harmonic phonons (r2SCAN, with PBEsol+U's Born charges) predicts that Mn₂ErH₆ [F4̄3m, no. 216] (element: Mn) has a r2SCAN ratio of the top to the bottom of the first phonon gap (1 if gapless) of 1.44, a ZPVE (r²SCAN) of 142.7 meV atom⁻¹, a harmonic vibrational entropy at 298 K from r2SCAN of 126.9 J/(mol K), a r2SCAN harmonic phonon heat capacity at 298 K of 112.5 J/(mol K), a r2SCAN Mn-projected mean phonon frequency ⟨ω⟩ of 206 cm^-1 and a mean force constant of Mn (r2SCAN) of 265 N/m. r2SCAN, harmonic predicts that ScAl3N4 [Cm] has a r2SCAN ratio of the top to the bottom of the first phonon gap (1 if gapless) of 1.04, a ZPVE (r²SCAN) of 90.1 meV atom⁻¹ and a harmonic vibrational entropy at 298 K from r2SCAN of 93.6 J/(mol K). r2SCAN+rVV10, harmonic gives Mo₂NbTiYO₁₂ [Cm, no. 8] a r2SCAN ratio of the top to the bottom of the first phonon gap (1 if gapless) of 1.07, a ZPVE (r²SCAN) of 73.1 meV atom⁻¹ and a harmonic vibrational entropy at 298 K from r2SCAN of 326 J/(mol K). r2SCAN, harmonic predicts that cryolite-type sodium hexafluorogallate (Na3GaF6) has a r2SCAN ratio of the top to the bottom of the first phonon gap (1 if gapless) of 1.04, a ZPVE (r²SCAN) of 48.0 meV atom⁻¹, a harmonic vibrational entropy at 298 K from r2SCAN of 253 J/(mol K) and a harmonic vibrational heat capacity per unit volume at 298 K calculated with r2SCAN of 2.963 MJ/(m³·K). r2SCAN, harmonic gives Hf₃AsN₃ [C2/m, no. 12] a r2SCAN ratio of the top to the bottom of the first phonon gap (1 if gapless) of 1.14, a ZPVE (r²SCAN) of 57.9 meV atom⁻¹ and a harmonic vibrational entropy at 298 K from r2SCAN of 169.4 J/(mol K). r2SCAN, harmonic predicts that monocalcium aluminate (CaAl2O4) [P2₁/c, no. 14] has a r2SCAN ratio of the top to the bottom of the first phonon gap (1 if gapless) of 1.07, a ZPVE (r²SCAN) of 81.9 meV atom⁻¹ and a harmonic vibrational entropy at 298 K from r2SCAN of 112.7 J/(mol K). When it is measured, the standard entropy is 114 J/(mol K) (298 K). r2SCAN, harmonic predicts that NaKB₂Te₂O₁₀ [Pna2₁, no. 33] has a r2SCAN ratio of the top to the bottom of the first phonon gap (1 if gapless) of 1.09, a ZPVE (r²SCAN) of 86.7 meV atom⁻¹ and a harmonic vibrational entropy at 298 K from r2SCAN of 254 J/(mol K). r2SCAN, harmonic gives Sc₃N₂ [R3̄m, no. 166] a r2SCAN ratio of the top to the bottom of the first phonon gap (1 if gapless) of 1.07, a ZPVE (r²SCAN) of 62.9 meV atom⁻¹ and a harmonic vibrational entropy at 298 K from r2SCAN of 88.0 J/(mol K).